First-principles data

compound; space group; functional; remark; highest optical phonon frequency at Γ [cm-1]
ScGeS; P4/nmm; DFT-PBEsol; without LO-TO splitting; 302